According to r2SCAN+rVV10, KBiP2Se6 (P21) has an elastic constant (C46) of 2.4 GPa. At the r2SCAN level, Y6PdSe2S3 (C2/m) shows an elastic constant (C46) of -9.6 GPa. At the r2SCAN level, Y3Mn2Co7 (No. 166) shows an elastic constant (C11) of 167 GPa, an elastic constant (C12) of 97.1 GPa, an elastic constant (C13) of 81.2 GPa, an elastic constant (C33) of 214 GPa, an elastic constant (C44) of 37.6 GPa and an elastic constant (C14) of 17.0 GPa. At the r2SCAN level, MoCr2Rh5 (I4/mmm) shows an elastic constant (C11) of 404 GPa, an elastic constant (C12) of 97.1 GPa, an elastic constant (C13) of 187 GPa, an elastic constant (C33) of 376 GPa, an elastic constant (C44) of 173 GPa and an elastic constant (C66) of 82.9 GPa. According to r2SCAN, LaRhGa2Al4 (No. 123) has an elastic constant (C11) of 187 GPa, an elastic constant (C12) of 48.0 GPa, an elastic constant (C13) of 61.3 GPa, an elastic constant (C33) of 173 GPa, an elastic constant (C44) of 66.6 GPa and an elastic constant (C66) of 58.3 GPa. According to r2SCAN+rVV10, GaAlS3 (No. 36) has an elastic constant (C11) of 144 GPa, an elastic constant (C12) of 19.2 GPa, an elastic constant (C13) of 37.7 GPa, an elastic constant (C22) of 44.2 GPa, an elastic constant (C23) of 7.9 GPa and an elastic constant (C33) of 184 GPa. According to r2SCAN, Mn3CoSi4 (No. 146) has an elastic constant (C15) of -4.8 GPa. According to r2SCAN and HSE06, Ca2LaRuO6 (No. 7) has an elastic constant (C11) of 221 GPa, an elastic constant (C12) of 124 GPa, an elastic constant (C13) of 90.4 GPa, an elastic constant (C22) of 225 GPa, an elastic constant (C23) of 84.4 GPa and an elastic constant (C33) of 231 GPa. According to r2SCAN, Y3Ni3Al (Cmcm) has an elastic constant (C44) of 31.8 GPa, an elastic constant (C55) of 27.8 GPa and an elastic constant (C66) of 28.8 GPa. According to r2SCAN, Bi2RuO5 (P21/c) has an elastic constant (C11) of 158 GPa, an elastic constant (C12) of 41.7 GPa, an elastic constant (C13) of 49.2 GPa, an elastic constant (C22) of 127 GPa, an elastic constant (C23) of 59.1 GPa and an elastic constant (C33) of 95.7 GPa. At the r2SCAN+rVV10 level, Sn5TeSe5 (No. 12) shows an elastic constant (C11) of 74.8 GPa, an elastic constant (C12) of 19.7 GPa, an elastic constant (C13) of 35.7 GPa, an elastic constant (C22) of 86.2 GPa, an elastic constant (C23) of 12.3 GPa and an elastic constant (C33) of 76.8 GPa. According to r2SCAN+rVV10, C9H7BrO2 (P1) has an elastic constant (C44) of 10.7 GPa, an elastic constant (C55) of 3.0 GPa, an elastic constant (C66) of 8.5 GPa, an elastic constant (C14) of -2.0 GPa, an elastic constant (C15) of 0.3 GPa and an elastic constant (C16) of 0.4 GPa. According to r2SCAN+rVV10, skippenite (Bi2TeSe2) (No. 166) has an elastic constant (C11) of 78.5 GPa, an elastic constant (C12) of 24.2 GPa, an elastic constant (C13) of 19.9 GPa, an elastic constant (C33) of 34.8 GPa, an elastic constant (C44) of 20.5 GPa and an elastic constant (C14) of -10.5 GPa. According to r2SCAN, CsHf2(PO4)3 (R-3c) has an elastic constant (C11) of 158 GPa, an elastic constant (C12) of 70.9 GPa, an elastic constant (C13) of 107 GPa, an elastic constant (C33) of 233 GPa, an elastic constant (C44) of 92.3 GPa and an elastic constant (C14) of -13.5 GPa. At the r2SCAN+U level, Mn3Cr2Ti(PO4)6 (No. 1) shows an elastic constant (C45) of -3.2 GPa, an elastic constant (C46) of 7.5 GPa and an elastic constant (C56) of 4.6 GPa. According to r2SCAN, HfZrBiAs (No. 187) has an elastic constant (C11) of 161 GPa, an elastic constant (C12) of 74.7 GPa, an elastic constant (C13) of 85.9 GPa, an elastic constant (C33) of 177 GPa and an elastic constant (C44) of 99.4 GPa.